Computed values

r²SCAN+U run on rhombohedral copper ruthenium oxide CuRu₃O₁₂ (R3c) finished: volume of the conventional unit cell (hexagonal axes) = 1787 Å³, number of formula units Z = 6, volume per atom = 18.61 Å³